Simulation summary

Bi4MgO8 in P-1, conduction-band electrons by HSE06 + spin-orbit coupling -> Seebeck coefficient at 900 K (doping 1e+18 per cm³) -666 μV/K, Seebeck coefficient at 900 K (doping 1e+19 per cm³) -468 μV/K, Seebeck coefficient at 900 K (doping 1e+20 per cm³) -273 μV/K, Seebeck coefficient at 900 K (doping 1e+21 per cm³) -101 μV/K
La3Y13O24 in C2, p-type conduction by HSE06 + spin-orbit coupling -> Seebeck coefficient at 900 K (doping 1e+18 per cm³) 768 μV/K, Seebeck coefficient at 900 K (doping 1e+19 per cm³) 569 μV/K, Seebeck coefficient at 900 K (doping 1e+20 per cm³) 371 μV/K, Seebeck coefficient at 900 K (doping 1e+21 per cm³) 177 μV/K
post-perovskite CaSnO3, conduction-band electrons by HSE06 + spin-orbit coupling -> Seebeck coefficient at 900 K (doping 1e+18 per cm³) -501 μV/K, Seebeck coefficient at 900 K (doping 1e+19 per cm³) -306 μV/K, Seebeck coefficient at 900 K (doping 1e+20 per cm³) -130 μV/K
Ca3Si2O7 in P21/c, electrons by r2SCAN + spin-orbit coupling -> Seebeck coefficient at 900 K (doping 1e+18 per cm³) -559 μV/K, Seebeck coefficient at 900 K (doping 1e+19 per cm³) -362 μV/K, Seebeck coefficient at 900 K (doping 1e+20 per cm³) -176 μV/K